First-principles data

Calculations on orthorhombic Pt2NiMg8 (Immm) with r²SCAN yield a field gradient Vzz (Ni) of 1.38 ×10²¹ V/m², a field gradient's asymmetry (Ni) of 0.34, a quadrupole coupling size (Ni) of 5.40 MHz and a highest NQR line (Ni) of 2.75 MHz. With r²SCAN, we obtain for hexagonal Sc3ZnN2 (P63/mmc) a field gradient Vzz (Zn) of -11.3 ×10²¹ V/m², a field gradient's asymmetry (Zn) of 0.00, a quadrupole coupling size (Zn) of 33.3 MHz, a highest NQR line (Zn) of 9.98 MHz, a field gradient Vzz (N) of 0.27 ×10²¹ V/m² and a field gradient's asymmetry (N) of 0.00. Calculations on trigonal ReTlNaCl6 (P-31c) with r2SCAN+rVV10 yield a field gradient Vzz (Na) of 0.39 ×10²¹ V/m², a field gradient's asymmetry (Na) of 0.01, a quadrupole coupling size (Na) of 0.970 MHz, a highest NQR line (Na) of 0.485 MHz, a field gradient Vzz (Tl) of -1.82 ×10²¹ V/m² and a field gradient's asymmetry (Tl) of 0.07. Calculations on triclinic C14H13N3O2S (P-1) with r2SCAN+rVV10 yield a field gradient Vzz (S) of 16.9 ×10²¹ V/m², a field gradient's asymmetry (S) of 0.85, a quadrupole coupling size (S) of 28.4 MHz and a highest NQR line (S) of 15.8 MHz. Calculations on orthorhombic ZnCuNi (Imm2) with r²SCAN yield a field gradient Vzz (Ni) of -1.65 ×10²¹ V/m², a field gradient's asymmetry (Ni) of 0.53, a quadrupole coupling size (Ni) of 6.48 MHz, a highest NQR line (Ni) of 3.39 MHz, a field gradient Vzz (Cu) of -0.32 ×10²¹ V/m² and a field gradient's asymmetry (Cu) of 0.64. Calculations on monoclinic MnCuCl5 (C2/c) with r2SCAN+U+rVV10 yield a field gradient Vzz (Cu) of -13.5 ×10²¹ V/m², a field gradient's asymmetry (Cu) of 0.04, a quadrupole coupling size (Cu) of 71.7 MHz, a highest NQR line (Cu) of 35.9 MHz, a field gradient Vzz (Mn) of 4.33 ×10²¹ V/m² and a field gradient's asymmetry (Mn) of 0.22. With r²SCAN, we obtain for tetragonal Cu2RhFe (I-4m2) a field gradient Vzz (Fe) of -1.82 ×10²¹ V/m², a field gradient's asymmetry (Fe) of 0.00, a field gradient Vzz (Rh) of 0.52 ×10²¹ V/m² and a field gradient's asymmetry (Rh) of 0.00. With r²SCAN, we obtain for Sr3Ge2O7 (I4/mmm) a field gradient Vzz (Ge) of -4.01 ×10²¹ V/m², a field gradient's asymmetry (Ge) of 0.00, a quadrupole coupling size (Ge) of 19.0 MHz and a highest NQR line (Ge) of 3.17 MHz.